Simulation summary

Rb2CrI6 (Fm-3m)
functional: HSE06
calculated VBM–CBM gap: 0.00 eV

RbCaSbBr₆ (#149)
functional: r2SCAN+rVV10
basal-plane hole effective mass: 9.8 m0
hole effective mass along the c axis: 6.4 m0

Hf₂SSeTe₂ (#6)
functional: r2SCAN+D3(BJ)
lattice parameter a: 6.460 Å
unit cell dimension b: 3.832 Å
c-axis length: 6.628 Å
crystal density: 7.319 g/cc
average nearest-neighbour interatomic distance: 2.675 Å
conventional-cell β: 90.15 deg

full-Heusler Fe₂TiSn
functional: r²SCAN
d ln M/d ln V: 1.69
bulk modulus (K): 131 GPa

GaSn₄Se₆ (#9)
functional: r2SCAN+rVV10
Vzz(Ga): 4.14 ×10²¹ V/m²
EFG asymmetry parameter η at the Ga site: 0.68
Ga NQCC (absolute value): 17.1 MHz
maximum gallium nuclear quadrupole resonance (NQR) frequency: 9.20 MHz

UReC₂ (#62)
functional: r²SCAN
C11: 457 GPa
C12: 156 GPa
C13: 233 GPa
C22: 405 GPa
C23: 193 GPa
C33: 507 GPa

AgZnSn (C2/m)
functional: r²SCAN
volume-specific absorption cross-section σ_abs/V of a small sphere in H₂O (400–700 nm): 10 μm²/μm³
volume-specific absorption cross-section σ_abs/V of a small sphere in H₂O (700–1350 nm): 2.7 μm²/μm³

Au₂ZnGa (#123)
functional: r²SCAN
calculated band-gap energy (incl. SOC): 0.00 eV

InS (R-3m), electrons
functional: r2SCAN with spin–orbit coupling
thermoelectric power (TEP) at 900 K with doping of 1e+18 per cubic centimetre: -427 μV/K
thermoelectric power (TEP) at 900 K with doping of 1e+19 per cubic centimetre: -237 μV/K
thermoelectric power (TEP) at 900 K with doping of 1e+20 per cubic centimetre: -99 μV/K

Ag9GaSe6 (P213)
functional: r²SCAN
Vzz(Ga): -1.72 ×10²¹ V/m²
EFG asymmetry parameter η at the Ga site: 0.00
Ga NQCC (absolute value): 7.11 MHz
maximum gallium nuclear quadrupole resonance (NQR) frequency: 3.55 MHz

Ag2InAl2 (P4/mbm)
functional: r²SCAN
unscreened free-electron (Drude) plasma energy: 6.60 eV
lowest plasmon frequency: 12.42 eV
localized surface plasmon resonance quality factor −ε1/ε2 at 633 nm: 0.87
solar absorptivity of the opaque material: 22 %
visible transmittance T_vis at a film thickness of 10 nm: 13 %
energy width ΔE of the hyperbolic window: 0.00 eV

a-Al₀.₅N₀.₅, titanium interstitial, average over sites
functional: HSE06
remark: this method missed its lab check in oxides; a learned potential made the glass; only 3 of 6 sites gave a value
Et − EV, vertical transition +2 → +1: 2.91 eV
energy separation from the vertical +2 → +1 level up to the conduction band edge: 0.56 eV
Et − EV, vertical transition +1 → 0: 3.31 eV
energy separation from the vertical +1 → 0 level up to the conduction band edge: 0.12 eV

Ca₂NiSn₈ (#123)
functional: r²SCAN
C11: 79.5 GPa
C12: 47.7 GPa
C13: 40.9 GPa
C33: 84.2 GPa
C44: 16.6 GPa
C66: 32.2 GPa

Ag₂AuBi (#63)
functional: r²SCAN
Vzz(Ag): -2.54 ×10²¹ V/m²
EFG asymmetry parameter η at the Ag site: 0.22
Vzz(Bi): -19.1 ×10²¹ V/m²
Bi NQCC (absolute value): 195 MHz
maximum bismuth nuclear quadrupole resonance (NQR) frequency: 32.4 MHz

Ca₆Co₅O₁₅ (#5)
functional: r2SCAN+U shifted to the HSE06 gap
static index of refraction (electronic only): 2.28
high-frequency dielectric constant ε∞: 5.18
refractive index at 589 nm: 2.44
long-wavelength refractive-index anisotropy: 0.259
birefringence Δn at 589 nm: 0.330
photon energy hν at the 1 per micron onset of direct absorption: 2.62 eV

Tl₃CuCd₂F₉ (#12)
functional: r²SCAN
magnetic moment per atom: 0.07 μB per atom

Rb₃TeH (#221)
functional: PBEsol
lowest zone-centre optic mode frequency (negative when imaginary): 40.61 cm⁻¹
average high-frequency dielectric constant: 4.052
direction-averaged n(0): 2.013
birefringence n∥ − n⊥ relative to the optic axis: 0.000

Mg₅Ag₄In₄ (#87)
functional: r²SCAN
Vzz(Ag): -2.79 ×10²¹ V/m²
EFG asymmetry parameter η at the Ag site: 0.49
Vzz(In): 12.6 ×10²¹ V/m²
EFG asymmetry parameter η at the In site: 0.12
In NQCC (absolute value): 236 MHz
maximum indium nuclear quadrupole resonance (NQR) frequency: 39.2 MHz

Cs3TiTe3 (C2/m)
functional: r2SCAN+rVV10
incompressibility: 13 GPa

Ba₃SrCl₄F₄ (#99)
functional: r²SCAN
⟨q_Bader⟩(Ba): 1.66 e
⟨q_Bader⟩(Sr): 1.70 e
⟨q_Bader⟩(Cl): -0.82 e
⟨q_Bader⟩(F): -0.85 e

K₆Mg₃As₄S₁₆ (#220)
functional: HSE06
ΔHf: -0.89 eV/atom

ScMo (#129)
functional: r²SCAN
atomic volume: 19.6 Å³/atom

dugganite-type Pb₃Mn₃(TeO₆)(PO₄)₂
functional: r²SCAN
remark: the magnetic order is undecided
magnetic moment per atom: 0.22 μB per atom

Rb₃TaTe₂S₂ (#42)
functional: HSE06
calculated VBM–CBM gap: 2.52 eV